Computed values

## Na₈GeSi₆O₁₈ in No. 166
r2SCAN meta-GGA results
electron mass (in the ab plane): 0.48 m_e
electron mass (along c): 0.52 m_e

## MgMnGaO4 in P4122
r²SCAN+U results
electron mass (in the ab plane): 2.1 m_e
electron mass (along c): 26 m_e

## ScCrO2Cl2 in Pmm2
r²SCAN+U+rVV10 results
electron mass (along a): 1.0 m_e
electron mass (along c): 3.1 m_e
electron mass (along b): 4.8 m_e

## Lu(HSeO3)(SeO3)·2H2O in P212121
r²SCAN+rVV10 results
electron mass (along b): 6.0 m_e
electron mass (along a): 6.1 m_e
electron mass (along c): 7.3 m_e

## AlZnGd₃S₇ in No. 173
r2SCAN meta-GGA results
electron mass (in the ab plane): 44 m_e
electron mass (along c): 17 m_e

## Cs2LuF5 in C2/m
r2SCAN meta-GGA results
electron mass (at 10° from the normal to the ab plane): 0.46 m_e
electron mass (along b): 0.47 m_e
electron mass (at 10° from a): 0.50 m_e

## SnIn₂Se₄ in No. 111
r²SCAN+rVV10 results
electron mass (in the ab plane): 0.47 m_e
electron mass (along c): 0.30 m_e

## hexagonal LaO₃H₃
r2SCAN meta-GGA results
electron mass (in the ab plane): 0.69 m_e
electron mass (along c): 0.58 m_e